Computed values

At the PBEsol level, HfTiRh2Si2 in Pmn21 shows a conventional cell volume of 177.4 Å³ and a number of formula units Z of 2.
According to PBEsol, Co2PdSn4 in R-3m, #166 has a conventional cell volume (hexagonal axes) of 388.3 Å³ and a number of formula units Z of 3.
According to r²SCAN, Y2Rh3Ir3B in R3m has a conventional cell volume (hexagonal axes) of 411.5 Å³ and a number of atoms in the cell of 27.
At the r2SCAN+U level, Br8Ce2Rb in P-1, #2 shows a conventional cell volume (Z = 1) of 423.1 Å³ and a volume per atom of 38.46 Å³.